tetragonal ScNpTiO6 in P42nm by r2SCAN => magnetic moment per formula unit 2.00 μB
cubic YPt in Pm-3m by r2SCAN => magnetic moment 0.00 μB/formula unit
hexagonal NiFe2Co in P-6m2 by revPBE (remark: another spin order may be lower) => magnetic moment 7.38 μB per formula unit
cubic Fe31Ga in Fm-3m by r2SCAN => net magnetic moment 80.97 μB per formula unit
rhombohedral Gd2Lu3P4 in R-3m by r2SCAN+rVV10 => net magnetic moment 0.00 μB per formula unit
tetragonal TiGeTe in P4/nmm by r2SCAN => magnetic moment 0.00 μB/formula unit
Y2Fe3Rh2B4 in Fmmm by r2SCAN => net moment per formula unit 0.00 μB
monoclinic Hg2CdTe3 in Cc by r2SCAN => total spin moment per formula unit 0.00 μB